Computed values

According to HSE, ZnP3O9 in Cc has a largest sphere-integrated O moment magnitude of 0.23 μ_B.
At the r²SCAN level, Sr2GaSn6 in #38 shows a reflectance at a wavelength of 450 nm of 57 %, a reflectance at a wavelength of 550 nm of 62 %, a reflectance at a wavelength of 633 nm of 64 % and a reflectance at a wavelength of 650 nm of 64 %.
At the GGA-PBEsol level, the (010) surface of InGa3AlP5 in Cm (3.9 Å film) shows an E_vac − E_VBM of 5.66 eV.
According to r2SCAN with HSE06 band edges, the point defect Nb(Ti) in Ba2HfTiO6 in #99 (remark: further charges may be stable) has an E_ZPL (hole capture, initial charge 0) of 3.54 eV, a relaxation energy for hole capture in charge state 0 of 0.82 eV, an average phonon energy for hole capture in charge state 0 of 77 meV, a lower bound to the Huang-Rhys S factor for hole capture at a centre in charge state 0 of 10.6, a classical activation barrier to radiationless hole capture at a centre of charge 0 of 2.26 eV and a vertical emission energy for radiative hole capture by the 0 state of 2.72 eV.